Simulation summary

We ran PBE on rhombohedral intermetallic LaCo3 (R-3m, No. 166) and found that its total spin moment is 0.00 μB/formula unit.